Simulation summary

formula  symmetry  method  wavelength of the dip in reflectivity [nm]  reflectivity at the bottom of the spectral dip [%]
hexagonal YRhAl  No. 189  DFT-r2SCAN  540  45
tetragonal RhAl₂  No. 139  DFT-r2SCAN  510  39
orthorhombic Y₂ZnGa₃  No. 69  DFT-r2SCAN  580  43
hexagonal Ti₆GaGe  No. 187  DFT-r2SCAN  660  53
RhZn  Pm-3m  DFT-r2SCAN  610  42
tetragonal MgNi₂Zn  No. 139  DFT-r2SCAN  420  35
Li3CuP3  C2/m  DFT-r2SCAN  720  20
cubic Sr₄CrNb₃O₁₂  No. 229  r2SCAN+U  710  2
orthorhombic ScMg₅  No. 65  DFT-r2SCAN  740  64
tetragonal Sc₂AgAu₂Zn₃  No. 115  DFT-r2SCAN  440  37
tetragonal CaPdSi₃  No. 107  DFT-r2SCAN  550  46
tetragonal Hf₂Pt  No. 139  DFT-r2SCAN  460  50
tetragonal Sc₄Pd₃Ag  No. 123  DFT-r2SCAN  480  20
tetragonal Mg₄Zr  No. 139  DFT-r2SCAN  650  63
IrAu2Sn6  Immm  DFT-r2SCAN  410  53
tetragonal Ru₃GaGe₂  No. 123  DFT-r2SCAN  700  37
tetragonal HfPd₅In₄  No. 123  DFT-r2SCAN  440  38
Fe2RhSi  F-43m  DFT-r2SCAN  420  41
hexagonal Y₃Mg₇Ru  No. 194  DFT-r2SCAN  420  56
Y6C2PSe3  C2/m  DFT-r2SCAN  410  26
Mg2Ni2AuZn5  P4/mbm  DFT-r2SCAN  520  59
hexagonal TiPdSn  No. 194  DFT-r2SCAN  430  42
monoclinic Ca₂NiCu  No. 11  DFT-r2SCAN  420  51
tetragonal Ti₂NbIn  No. 123  DFT-r2SCAN  720  51
Sc4Ru2CuAl  R-3m  DFT-r2SCAN  670  40
Sc4RuRh2Sn  R-3m  DFT-r2SCAN  550  36
rhombohedral V₂IrN  No. 166  DFT-r2SCAN  530  59
tetragonal Ca₂Ni₃ZnAs₄  No. 115  DFT-r2SCAN  570  29
rhombohedral Sc₃Hf₃TaN₈  No. 166  DFT-r2SCAN  640  3
tetragonal HfTiMn₂  No. 123  DFT-r2SCAN  470  39
tetragonal MgW₂Ir₃  No. 123  DFT-r2SCAN  660  56
Nb2VRu  P4/mmm  DFT-r2SCAN  540  54